Simulation summary

| Crystal | Space group | Method | Result |
|---|---|---|---|
| SrCu3Si2 | C2/m, no. 12 | r²SCAN | C_abs/V of a small sphere in water (400–700 nm) 23 μm²/μm³; C_abs/V of a small sphere in water (700–1350 nm) 6.3 μm²/μm³ |
| GaSnMoO6 | P42nm, no. 102 | r2SCAN+U | mean phonon frequency ⟨ω⟩ for Ga atoms 221 cm^-1; mean phonon frequency ⟨ω⟩ for Sn atoms 209 cm^-1; mean phonon frequency ⟨ω⟩ for Mo atoms 261 cm^-1; mean phonon frequency ⟨ω⟩ for O atoms 470 cm^-1 |